r2SCAN+D4 predicts that tetragonal Ba$_{2}$OTe (P4/nmm, no. 129) has a unit cell volume of 256.2 Å³ and a number of atoms in the cell of 8.
PET-OMAD-S (machine-learned potential) gives tetragonal CoCuMoNi (I-4m2, no. 119) a unit cell volume of 93.00 Å³ and a number of atoms in the cell of 8.
DFT-PBEsol predicts that orthorhombic Cu$_{3}$MoNi$_{3}$Ru (Aem2, no. 39) has a unit-cell volume of 378.7 Å³ and a number of formula units Z of 4.
rev-vdW-DF2 predicts that ZrTe3 (P21/m) has a unit cell volume of 232.3 Å³ and a number of formula units Z of 2.